{"formula": "In₄GaSb₅", "sg": "Imm2", "xc": "PET-OMat-S (machine-learned potential)", "K0 [GPa]": 39}